| Formula | Symmetry | Theory | Average interband contribution to Im(ε) in the 800–2500 nm range |
|---|---|---|---|
| Zr3C | Immm | DFT (r2SCAN) | 26 |